Computed values

Ba2MgCoV2F14 (C2/c) by r2SCAN+U => Debye average elastic wave velocity (v_m) 2.60 km s⁻¹, max. P-wave velocity V_P over all directions 5.43 km s⁻¹, minimum acoustic velocity v_min over all propagation directions 1.86 km s⁻¹, polycrystalline acoustic impedance 21.6 MRayl, Cahill minimum thermal conductivity κ_min at room temperature 0.85 W m⁻¹ K⁻¹